DFT results

PET-MAD corrected by r²SCAN, by classical dynamics run on Na3BaAcO4 [Cm], element: Na, temperature: 600, vacancies: 2 (remark: an upper limit) finished: log Na-ion conductivity (or upper bound) at 600 K with 2% Na vacancies = -1.27 log₁₀ of S/cm